Computed values

Calculations on the (110) surface plane of In3Se4 in C2/m, No. 12 (thickness t = 11.4 Å) with HSE03 yield a WF of 4.53 eV.
Calculations on ordered CaI1.5Br0.5 in P-3m1, No. 164 with r2SCAN+rVV10 yield a valence-band separation Ev1 − Ev2 of 0.09 eV.
With r2SCAN+rVV10, we obtain for the (10-1) surface plane of CsSbAsS4 in P-1, No. 2 a surface energy γ of 0.22 J/m^2.
With r2SCAN+rVV10, we obtain for TiF4 in P21/c, No. 14 an E_hull of 10 meV atom⁻¹, an E_coh per atom of 5.34 eV/atom and a ρ of 3.35 g/cm3. When TiF4 (Pnma) is measured, the cohesive energy is 5.06 eV per atom (heats of formation) and the density is 2.798 g/cm³ (293.7 K).
Calculations on interstitial H in Ag2S in P212121 with a hydrogen-like model (on r2SCAN's band mass) (remark: a hydrogen-like estimate) yield a position of the defect's donor level below E_CBM of 0.01 eV and a min(ET − EV, EC − ET) for the deepest defect level of 0.01 eV.
Calculations on Mg5InSn6 in Immm, No. 71 with r2SCAN yield an incompressibility of 50 GPa.
Calculations on Ag2CuSbSe4 in I-4, No. 82 with GAM yield a ΔEf of -0.11 eV/atom.
With r2SCAN, we obtain for ZnGa3Al3 in P63/m a real dielectric function ε1(633 nm) of -61 and an imaginary part of the dielectric function at 633 nm of 8.8.
With r2SCAN+rVV10, we obtain for a two-dimensional crystal of Ge6SnSe8 in R-3, No. 148 (layer count 2) a cleavage energy Ecl of 0.31 J/m^2.
With r2SCAN, we obtain for Ag2SnSe2Te in Cmc21, No. 36 (remark: doubtful: the gap is so narrow that the bands may be inverted) a harmonic mean of the directional hole effective masses of 0.362 m_e.
Calculations on Nb4Al2CN in P-3m1, No. 164 with r2SCAN yield an occupation n_2p per N atom of 4.0 and an occupied N 2p band centre relative to EF of -5.99 eV.
Calculations on VCr2S6 in P-31m with r2SCAN+SOC (remark: doubtful: it includes the strain energy of another functional's geometry) yield a formation energy referenced to the P-3m1 phases of VS2 and CrS2 of -4.921 meV atom⁻¹.
With r2SCAN+rVV10, we obtain for Cr2GeVTe6 in R3, No. 146 a Bader partial charge averaged over Cr sites of 0.99 e, a Bader partial charge averaged over Ge sites of 0.48 e, a Bader partial charge averaged over V sites of 1.16 e and a Bader partial charge averaged over Te sites of -0.60 e.
Calculations on Sc2Ag4In in R-3m, No. 166 with r2SCAN yield an unsigned quadrupole coupling constant (QCC) of In of 182 MHz and a highest In NQR frequency of 30.3 MHz.
Calculations on Mg2TiO3 in P63/mmc, No. 194 with HSE06 yield a calculated direct band gap of 2.27 eV.
Calculations on Sc5Sn4 in C2/m with PET-MAD-S 1.6 (machine-learned potential) yield a Voigt–Reuss–Hill shear modulus of 43.74 GPa, an E_Hill of 109.0 GPa, a polycrystalline Poisson's ratio ν (Hill average) of 0.246, a longitudinal wave speed cL in a polycrystal of 4.785 km s⁻¹, a shear sound speed (polycrystalline) of 2.778 km s⁻¹ and a Debye temperature (elastic) of 323.8 K.